Simulation summary

WC run on trigonal Fe₂In₃ (space group P3̄m1), +2% biaxial strain in the (0001) plane finished: volume = 19.3 Å³ per atom
r2SCAN+U run on orthorhombic ZnMn₁₁O₁₆ (space group C222) finished: shortest Mn–O bond length = 1.92 Å, shortest Zn–O bond length = 1.98 Å
r2SCAN+rVV10 run on monoclinic Sr₃Zn₂Bi₄ (space group C2/m) finished: reflectivity at 450 nm = 50 %, reflectivity at 550 nm = 44 %, reflectivity at 633 nm = 43 %, reflectivity at 650 nm = 44 %
r2SCAN+rVV10 run on orthorhombic Ba₂CaBi₂ (space group Cmc2₁) finished: electron density-of-states effective mass = 0.44 m₀, effective density of states for electrons at T = 300 K = 7.3e+18 per cm³, energy separation to the next conduction band = 0.57 eV, hole effective mass = 0.97 m₀, m*_DOS,h = 1.1 m₀, Nv at 300 K = 2.8e+19 per cm³
r2SCAN+rVV10 run on Pb2Bi2Se5 (space group P-3m1) finished: average QTAIM charge of Pb = 0.94 e, average QTAIM charge of Bi = 1.11 e, average QTAIM charge of Se = -0.82 e
DFT-r2SCAN run on monoclinic K₂P₂O₅F₂ (space group C2/c) finished: elastic tensor component C11 = 44.7 GPa, elastic tensor component C12 = 11.8 GPa, elastic tensor component C13 = 10.5 GPa, elastic tensor component C22 = 33.8 GPa, elastic tensor component C23 = 14.1 GPa, elastic tensor component C33 = 54.6 GPa
DFT-r2SCAN run on AgZnSb (space group C2/m) finished: real part of the dielectric constant at a wavelength of 633 nm = 16, imaginary dielectric function ε2(633 nm) = 21
r2SCAN+rVV10 run on cubic TiN (100)/cubic ErNiSb (110) (remark: this method failed a lab check: work of separation) finished: interfacial work of separation = 1.50 J m-2
r2SCAN+rVV10 run on RbLiPtCl6 (space group P312) finished: average atomic basin volume of rubidium from Bader analysis = 28.4 Å^3, average atomic basin volume of lithium from Bader analysis = 3.5 Å^3, average atomic basin volume of platinum from Bader analysis = 14.2 Å^3, average atomic basin volume of chlorine from Bader analysis = 30.2 Å^3
DFT-PBEsol run on W₅As₄, (110) film, about 14 Å thick finished: lattice constant a = 3.256 Å, b-axis lattice constant = 13.55 Å, mean nearest-neighbour distance = 2.528 Å, distance between the outermost atomic planes = 11.61 Å
DFT-r2SCAN run on Ba2SrFeN3 (space group P-1) finished: maximum atomic magnetic moment μ_max = 1.52 Bohr magnetons, μ_0M_s = 0.00 T, energy advantage of parallel spin alignment over the best alternative arrangement = -38 meV per magnetic atom
DFT-r2SCAN run on tetragonal Hf₃Co₂Au (space group P4/mmm) finished: shear modulus of elasticity = 58.7 GPa, Young's modulus (Y) = 156 GPa, Poisson ratio (ν) = 0.33, crystal density = 13.8 g/cc, incompressibility K = 151 GPa, universal elastic anisotropy (AU) = 0.34
r2SCAN+rVV10 run on tetragonal CuInS₂ (110) on top of cubic BeTe (110) finished: valence-band offset (CuInS₂ minus BeTe) = -0.10 eV
DFT-r2SCAN run on tetragonal Sc₂NiPt (space group P4/mmm) finished: electric field gradient Vzz at Sc = 1.27 ×10²¹ V/m², Sc quadrupolar asymmetry parameter ηQ = 0.51, abs(CQ) for Sc = 6.76 MHz, position of the highest-frequency peak in the scandium NQR spectrum = 1.41 MHz, electric field gradient Vzz at Ni = -0.12 ×10²¹ V/m², Ni quadrupolar asymmetry parameter ηQ = 0.00
r2SCAN+rVV10 with HSE06 band edges run on F-43m ZnTe(110) on P42/mnm MgF2(110) finished: valence-band offset (ZnTe minus MgF₂) = 6.24 eV, conduction-band offset (ZnTe minus MgF₂) = -1.36 eV
r2SCAN+rVV10 run on orthorhombic SrBi₂S₄ (space group Pnma) finished: shortest Bi–S bond length = 2.73 Å, shortest Sr–S bond length = 3.05 Å
DFT-r2SCAN run on tetragonal GdCdAsO (space group P4/nmm), on the lattice of GdZnAsO finished: largest single-site spin moment (m_max) = 6.749 Bohr magnetons
DFT-r2SCAN run on triclinic Y₄Zr₃O₁₂ (space group P1̄) finished: K0 = 169 GPa
DFT-r2SCAN run on orthorhombic TaRuIrPt (space group Pmmm) finished: real part of the dielectric constant at a wavelength of 633 nm = 24, imaginary dielectric function ε2(633 nm) = 35
DFT-PBEsol run on orthorhombic Sn₃Pb₃C₄Ge₂ (space group Pmm2), -3% uniaxial strain along [100], other dimensions held finished: electronic DOS in a window of about ±0.4 eV centered on the Fermi energy = 0.191 states/eV per atom, strain energy = 9.131 meV atom⁻¹, σ (uniaxial, tension positive) = -4.425 GPa
DFT-PBEsol run on Ti2ZrVGe2 (space group P-4m2) finished: crystal density = 6.493 g/cc, mean nearest-neighbour distance = 2.600 Å, mean separation ⟨d⟩ between vanadium and its 8 closest neighbors = 2.667 Å, mean separation ⟨d⟩ between zirconium and its 8 closest neighbors = 2.667 Å
DFT-PBEsol run on cubic HfCuRhIn (space group F4̄3m) finished: lowest zone-center optical phonon frequency (negative if imaginary) = 107.4 1/cm, electron-phonon coupling constant λ = 0.570, electronic mean free path at T = 300 K = 3.124 nm
r2SCAN with spin–orbit coupling run on tetragonal Ca₂TiGeO₆ (space group P4/mmm) finished: magnitude of the valence-band spin splitting = 0.00 meV, linear-in-k valence-band spin-splitting parameter = 0.00 eV Å, spin-orbit-induced spin splitting in the conduction band = 0.00 meV, spin-splitting parameter α of the conduction band = 0.00 eV Å
r2SCAN+rVV10 run on monoclinic Eu₁₁Cd₆Sb₁₂ (space group C2/m) finished: average QTAIM charge of Eu = 1.31 e, average QTAIM charge of Cd = 0.09 e, average QTAIM charge of Sb = -1.24 e
r2SCAN+rVV10 run on monoclinic K₂GdP₂S₇ (space group C2) finished: ΔHf = -1.19 eV atom⁻¹
DFT-HSE06 run on Sc2O2S (space group P63/mmc), Sc vacancy finished: (+/3-) charge transition level above the VBM = 0.97 eV, (+/3-) charge transition level below the CBM = 2.21 eV
DFT-r2SCAN run on orthorhombic SrDy₂S₄ (space group Pnma) finished: K0 = 64 GPa
r2SCAN+rVV10 run on tetragonal CeAgSb₂ (space group P4/nmm) finished: D(EF) with spin-orbit interaction = 0.59 per eV per atom
DFT-r2SCAN run on Cd3Al7B12 (space group P-6m2) finished: ΔHf = 0.00 eV atom⁻¹
B3LYP run on orthorhombic CdHgSSe (space group Ima2), +3% biaxial strain in the (001) plane, other dimensions held finished: theoretical Eg = 0.98 eV
DFT-r2SCAN run on monoclinic Cu₂Ag₃ (space group C2/m) finished: unscreened Drude plasma energy = 8.36 eV, lowest principal unscreened plasma frequency = 8.29 eV, −Re(ε)/Im(ε) at a wavelength of 633 nm = 3.9, αs (opaque sample) = 15 %, luminous transmittance of a 10 nm thick film = 51 %, hyperbolic window width = 0.00 eV
DFT-r2SCAN run on orthorhombic Y₂FeRh₂Ir₂B₄ (space group Fmmm) finished: Y 4d PDOS at EF (states/eV/Y atom) = 0.21, Fe 3d PDOS at EF (states/eV/Fe atom) = 0.55, Rh 4d PDOS at EF (states/eV/Rh atom) = 0.11, Ir 5d PDOS at EF (states/eV/Ir atom) = 0.10, B 2p PDOS at EF (states/eV/B atom) = 0.073